crystal & symmetry & functional & remark & result \\
\hline
BaAg2ZnF8 & P-1 & r²SCAN and HSE06 & - & optical permittivity ε$_{opt}$ 2.71; ionic dielectric constant 4.72; index of refraction 1.65; linear birefringence 0.231; reflectivity below the band gap 0.060; electronic polarizability 15.8 Å³ per formula unit \\
Gd$_3$YO$_6$ & R$\bar{3}$ & HSE06 & - & optical permittivity ε$_{opt}$ 3.68; index of refraction 1.92; linear birefringence 0.015; reflectivity below the band gap 0.099; electronic polarizability 17.6 Å³ per formula unit \\
Ge$_4$SeS$_3$ & Pm & r²SCAN and r²SCAN+rVV10 & has imaginary modes & optical permittivity ε$_{opt}$ 12.3; index of refraction 3.51; linear birefringence 1.688; reflectivity below the band gap 0.310; electronic polarizability 35.0 Å³ per formula unit; highest LO frequency of the IR-active modes 324 1/cm \\
Sr$_3$O$_2$(PO$_4$) & Cmc2$_1$ & HSE06 & - & optical permittivity ε$_{opt}$ 4.64; index of refraction 2.15; linear birefringence 1.297; reflectivity below the band gap 0.134; electronic polarizability 21.0 Å³ per formula unit \\